formula & symmetry & method & result \\
\hline
MgO & Fm-3m & PET-OMat-S (machine-learned potential) & unit-cell volume (8 atoms) 77.13 Å³ \\
Ba$_{3}$Pd$_{2}$S & Cmmm, No. 65 & DFT (r2SCAN) & unit cell volume 387.0 Å³; number of atoms in the cell 12; volume per atom 32.25 Å³ \\
Sc2SbP & P63/mmc & PET-OMAD-S (machine-learned potential) & volume of the conventional unit cell 168.2 Å³; number of formula units Z 2 \\
KGeSb & P3m1, No. 156 & MACE-MPA-0 (machine-learned potential) & unit cell volume (Z = 1) 96.36 Å³ \\
Ag2PbCdCl6 & R-3 & r2SCAN+rVV10 & volume of the unit cell (hexagonal axes) 783.3 Å³; number of atoms in the cell 30 \\
Cu2FeO4 & Fd-3m & DFT (r2SCAN) & cell volume V (Z = 8) 562.2 Å³ \\
NiCoTa$_{2}$Te$_{2}$ & R3m, No. 160 & r2SCAN+rVV10 & volume of the unit cell (hexagonal axes) 385.9 Å³; number of formula units Z 3 \\
Cr$_{3}$Co$_{3}$Bi$_{2}$ & P-6m2, No. 187 & MACE-MPA-0 (machine-learned potential) & volume of the unit cell 121.7 Å³; number of formula units Z 1 \\
TiNiSi3 & Cmmm & PET-OMat-S (machine-learned potential) & conventional cell volume (Z = 4) 286.5 Å³ \\
Ta$_{4}$NiP & P4/mcc, No. 124 & DFT-PBE & unit cell volume (Z = 2) 187.9 Å³ \\
LaPt$_{2}$CuSi$_{2}$ & P-3m1, No. 164 & DFT-PBEsol & volume of the unit cell 104.2 Å³; number of atoms in the cell 6; volume per atom 17.37 Å³ \\
In$_{4}$Sb$_{3}$As & P3m1, No. 156 & PET-MAD-S 1.6 (machine-learned potential) & unit cell volume 266.0 Å³; number of atoms in the cell 8 \\